Calculated properties

| Formula | Symmetry | Method | Result |
|---|---|---|---|
| RhGe2 | I4/mcm | DFT (PBEsol) | cell volume V (12 atoms) 185.5 Å³ |
| RbLiTe | P4/nmm | r2SCAN+D3(BJ) | cell volume V 189.5 Å³; number of formula units Z 2 |
| Ge3Se2O4 | P1 | hybrid DFT (HSE06) | cell volume V (Z = 1) 166.0 Å³ |
| LiBiCu2O4 | P4/nmm | DFT (r2SCAN) | cell volume V (16 atoms) 199.4 Å³; volume per atom 12.46 Å³ |
| PtAu3 | P4/mmm | hybrid DFT (HSE06) | cell volume V (Z = 1) 67.57 Å³ |
| LiNO3 | R-3 | r2SCAN+rVV10 | cell volume V (hexagonal axes, Z = 6) 321.9 Å³; volume per atom 10.73 Å³ |
| AcCd2Zn2 | I4/mmm | DFT (r2SCAN) | cell volume V 234.6 Å³; number of atoms in the cell 10 |
| CaTiO3 | R-3 | DFT (r2SCAN) | cell volume V (hexagonal axes, 30 atoms) 363.0 Å³; volume per atom 12.10 Å³ |
| Y2C2N4O | C2/c | DFT (PBE) | cell volume V (Z = 4) 433.6 Å³ |
| ScCu2InO4 | P-3m1 | PBE+U+D3(BJ)-ATM | cell volume V (8 atoms) 107.3 Å³ |
| La2Ni4RhB4 | Fmmm | DFT (r2SCAN) | cell volume V (Z = 4) 562.3 Å³ |
| MgIr2O6 | P-421m | MACE-MPA-0 (machine-learned potential) | cell volume V 200.4 Å³; number of formula units Z 2 |
| Ga2CrTe4 | P-3m1 | r2SCAN+rVV10 | cell volume V 206.3 Å³; number of atoms in the cell 7 |
| Cd2ZnO3 | Imm2 | HSE06+D3 | cell volume V 172.1 Å³; number of formula units Z 2 |
| Zn2AlPN4 | I-4 | hybrid DFT (HSE06) | cell volume V (Z = 2) 166.1 Å³ |
| Ca4SiS2 | Cmcm | DFT (r2SCAN) | cell volume V (Z = 4) 739.5 Å³ |
| MgSi4C4O | P3m1 | r2SCAN+rVV10 | cell volume V (Z = 3) 304.8 Å³ |
| PbBiTe2 | R-3m | r2SCAN+rVV10 | cell volume V (hexagonal axes, Z = 3) 398.9 Å³ |
| SrTe | P63/mmc | r2SCAN+D3(BJ) | cell volume V (Z = 2) 149.7 Å³ |
| CsRbSe | Pnma | r2SCAN+rVV10 | cell volume V 481.0 Å³; number of atoms in the cell 12 |
| 2H-WTe2 | - | r2SCAN+rVV10 | cell volume V (Z = 2) 154.2 Å³ |
| AgCoAl2 | R3m | DFT (PBE) | cell volume V (hexagonal axes, Z = 3) 179.9 Å³; volume per atom 14.99 Å³ |
| Sc2BC2 | Fmmm | DFT (PBEsol) | cell volume V 231.3 Å³; number of formula units Z 4 |
| CdZnS2 | P-4m2 | PET-OMat-S (machine-learned potential) | cell volume V 184.2 Å³; number of formula units Z 2 |
| TaWGe4 | P4/mmm | PET-MAD-S 1.6 (machine-learned potential) | cell volume V 92.98 Å³; number of atoms in the cell 6 |
| MgCdFeF6 | C2/c | PBE+U | cell volume V (36 atoms) 479.2 Å³ |
| Ba4Rh2AgZn | P-6m2 | r2SCAN+rVV10 | cell volume V (Z = 1) 298.5 Å³; volume per atom 37.31 Å³ |
| Fe2PS5 | Imma | DFT (PBEsol) | cell volume V 542.6 Å³; number of atoms in the cell 32 |
| HgS2 | Pa-3 | DFT (PBE) | cell volume V (12 atoms) 280.2 Å³ |
| Pm2Zn6Si3 | P-62m | DFT (r2SCAN) | cell volume V (Z = 1) 195.2 Å³; volume per atom 17.75 Å³ |
| Tl3VSe2S2 | Fmm2 | DFT (LDA) | cell volume V 814.3 Å³; number of formula units Z 4 |
| SrF2 | P42/mnm | DFT (r2SCAN) | cell volume V (Z = 2) 116.5 Å³ |